compound & space group & theory & result \\
\hline
Tb3SbO7 & Cmcm, #63 & r2SCAN & Fröhlich α (electrons) 2.80; electron polaron binding energy Ep 142 meV; electron polaron effective mass 0.95 m₀; hole Fröhlich parameter αh 4.84; polaronic binding energy of a hole 262 meV; average LO phonon energy 49 meV \\
ZrBi2CaO6 & R3, #146 & r2SCAN & spontaneous polarization Ps 108 μC/cm²; ferroelectric switching barrier (upper bound) 162 meV/atom; upper bound on the polar well depth 27.3 meV/atom; upper bound on the ideal switching field 59.0 MV/cm; total-energy difference E(nonpolar reference) − E(polar) 27.3 meV/atom \\